Simulation summary

formula; space group; method; volume of the unit cell [Å³]; number of formula units Z
Ni4NbZrSi4; Cmmm, #65; GGA-PBEsol; 260.5; 2